compound & space group & method & result \\
\hline
Li2Mg2InGaO6 & C2 & MACE-MPA-0 (machine-learned potential) & unit-cell volume 237.6 Å³; number of formula units Z 2 \\
InHO & P-1 & r2SCAN+D3(BJ) & unit-cell volume (6 atoms) 89.22 Å³ \\
P2Te2O9 & Cc & r²SCAN & unit-cell volume 686.4 Å³; number of formula units Z 4; volume per atom 13.20 Å³ \\
HfRh4Cu2Si & P4/mmm & HSE06 & unit-cell volume (Z = 1) 108.6 Å³; volume per atom 13.58 Å³ \\